Crystal; Symmetry; Method; Result
Mn-Pd-Cu compound Mn₂Pd₇Cu₂; Imm2, orthorhombic; DFT (r2SCAN); "maximum spin moment within an atomic sphere 4.03 μB; splitting between spin-up and spin-down bands averaged over the top 1 eV of filled states 0.027 eV; average spin splitting in the lowest 1 eV of unoccupied states 0.051 eV; E(best non-AM order) − E(best AM order) 2.1 meV per magnetic atom"
Heusler Fe₂SiV; -; DFT (r2SCAN); maximum spin moment within an atomic sphere 1.45 μB
strontium chromium titanium oxide (SrCr₃Ti₄O₁₂); Im3̄, cubic; r2SCAN+U; maximum spin moment within an atomic sphere 3.09 μB
barium nickel ruthenium oxide (Ba₃NiRu₂O₉); P3̄m1, trigonal; r2SCAN+U; maximum spin moment within an atomic sphere 1.73 μB
barium iron selenide (Ba₃Fe₃Se₇); P6₃mc, hexagonal; r2SCAN+rVV10; "maximum spin moment within an atomic sphere 3.34 μB; splitting between spin-up and spin-down bands averaged over the top 1 eV of filled states 0.018 eV; average spin splitting in the lowest 1 eV of unoccupied states 0.009 eV; E(best non-AM order) − E(best AM order) 0.8 meV per magnetic atom"
Ti3MnRu2; P4/mmm; DFT (r2SCAN); maximum spin moment within an atomic sphere 2.71 μB
hetaerolite (Mn₂O₄Zn); -; r2SCAN+U; "maximum spin moment within an atomic sphere 3.33 μB; splitting between spin-up and spin-down bands averaged over the top 1 eV of filled states 0.073 eV; average spin splitting in the lowest 1 eV of unoccupied states 0.019 eV"
NiCr3O6; R3; r2SCAN+U; maximum spin moment within an atomic sphere 2.36 μB
Sc5Rh; C2/m; DFT (r2SCAN); maximum spin moment within an atomic sphere 0.43 μB
BaBeUN3; P21/m; DFT (r2SCAN); maximum spin moment within an atomic sphere 0.89 μB
triclinic NaO₆Si₂Ti; -; r2SCAN+U; maximum spin moment within an atomic sphere 0.69 μB
sodium calcium iridium oxide (NaCa₃IrO₆); R3̄c, rhombohedral; DFT (r2SCAN); "maximum spin moment within an atomic sphere 0.79 μB; E(best non-AM order) − E(best AM order) -1.7 meV per magnetic atom"
radium copper uranium sulfide (Ra₂Cu₂US₅); C2/m, monoclinic; DFT (r2SCAN); maximum spin moment within an atomic sphere 1.94 μB
vanadium tin antimonide (V₁₂Sn₃Sb); Pmmm, orthorhombic; DFT (r2SCAN); "maximum spin moment within an atomic sphere 1.33 μB; E(best non-AM order) − E(best AM order) -1.3 meV per magnetic atom"
Ca3Fe5Sn3O16; Pm; r2SCAN+U; maximum spin moment within an atomic sphere 4.02 μB
francium nickel fluoride (Fr₂NiF₄); I4/mmm, tetragonal; r2SCAN+U; maximum spin moment within an atomic sphere 1.73 μB
uranium palladium antimonide (UPdSb₂); P4/nmm, tetragonal; DFT (r2SCAN); maximum spin moment within an atomic sphere 2.47 μB
F₁₉O₅V₆; P1, triclinic; r2SCAN+U+rVV10; maximum spin moment within an atomic sphere 0.74 μB
strontium iron germanide (SrFeGe); P4/nmm, tetragonal; r2SCAN+rVV10; maximum spin moment within an atomic sphere 2.92 μB
Cu2MnTiS4; I-42m; DFT (r2SCAN); maximum spin moment within an atomic sphere 4.12 μB
zinc gallium chromium oxide (ZnGaCrO₄); Imma, orthorhombic; r2SCAN+U; "maximum spin moment within an atomic sphere 2.45 μB; E(best non-AM order) − E(best AM order) -1.2 meV per magnetic atom"
MnPO4; P-1; r2SCAN+U; maximum spin moment within an atomic sphere 3.28 μB
Co₂O₁₀P₃; P2₁/m, monoclinic; r2SCAN+U; "maximum spin moment within an atomic sphere 2.83 μB; E(best non-AM order) − E(best AM order) -78 meV per magnetic atom"
lanthanum molybdenum chromium carbide (La₂MoCrC₃); Cm, monoclinic; DFT (r2SCAN); maximum spin moment within an atomic sphere 1.39 μB